* N5Zr4 [#12]: r²SCAN permittivity at 633 nm (ε1) 3.5, permittivity at 633 nm (ε2) 1.1
* MgN4ScZr2 [#74]: r²SCAN (remark: metallic, and in good metals electrons carry most of the heat) bulk over shear modulus 1.35, longitudinal sound speed 8.79 km/s, transverse sound speed 5.36 km/s, mean sound speed 5.92 km/s, Debye temperature 780 K, minimum lattice thermal conductivity 2.1 W/(m K)
* ordered Ta0.25Nb0.75VAl [#25]: GGA-PBEsol longitudinal speed of sound in a polycrystal 6.388 km/s, transverse speed of sound in a polycrystal 3.474 km/s, elastic Debye temperature 465.7 K
* LiTaF6 (lithium hexafluorotantalate) [#148], Li self-interstitial (Li_i), in the growth that favours it most: r²SCAN with HSE06 band edges (remark: further charges may be stable) formation energy with Fermi level at valence band top (charge +1) -6.21 eV, formation energy with Fermi level at valence band top (charge 0) 1.34 eV
* glassy indium tin oxide (Sn/(In+Sn) = 0.12): r²SCAN+rVV10 (remark: a learned potential made the glass; this method failed its lab check; its conductivities tend to be low) Allen-Feldman thermal conductivity (100 K) 0.445 W/(m K), Allen-Feldman thermal conductivity (150 K) 0.582 W/(m K), Allen-Feldman thermal conductivity (200 K) 0.676 W/(m K), Allen-Feldman thermal conductivity (250 K) 0.741 W/(m K), Allen-Feldman thermal conductivity (400 K) 0.838 W/(m K), Allen-Feldman thermal conductivity (500 K) 0.866 W/(m K)
* CuLa2P4Pt3 [#115]: r²SCAN electrons per atom (filled shells, Cu 3d) 9.7, band centre from the Fermi level (filled shells, Cu 3d) -3.39 eV, electrons per atom (filled shells, P 3p) 3.6, band centre from the Fermi level (filled shells, P 3p) -4.63 eV
* CaCuP [#187]: r²SCAN elastic constant (C11) 188 GPa, elastic constant (C12) 57.6 GPa, elastic constant (C13) 32.1 GPa, elastic constant (C33) 127 GPa, elastic constant (C44) 38.2 GPa
* diamond cubic Si [Fd-3m]: HSEsol TO phonon at Γ 532 cm⁻¹, LO phonon at Γ 532 cm⁻¹ [experiment: zone-centre TO phonon = 520 cm⁻¹ (diamond, degenerate with LO, Raman), zone-centre LO phonon = 519.2 cm⁻¹ (diamond)]
* BaO10Sc2Si3 [#11], N-for-O substitution (N_O), site 4f at 0.46 0.14 0.17: DD-RSH-CAM transition level above valence band (0/-1) 3.98 eV, transition level below conduction band (0/-1) 4.80 eV
* F10K4Ni3 [#139]: HSE theoretical least direct gap 6.25 eV
* Ga2LaRh2Y [#164]: r²SCAN electrons per atom (filled shells, Rh 4d) 8.4, band centre from the Fermi level (filled shells, Rh 4d) -2.34 eV, electrons per atom (filled shells, Ga 4s) 1.2, band centre from the Fermi level (filled shells, Ga 4s) -6.66 eV, electrons per atom (filled shells, Ga 4p) 2.1, band centre from the Fermi level (filled shells, Ga 4p) -2.45 eV
* Ag5Ba2Ge3 [#115]: r²SCAN states at the Fermi level per eV per atom of its element (Ba 5d) 0.40, states at the Fermi level per eV per atom of its element (Ag 4d) 0.048, states at the Fermi level per eV per atom of its element (Ge 4s) 0.093, states at the Fermi level per eV per atom of its element (Ge 4p) 0.42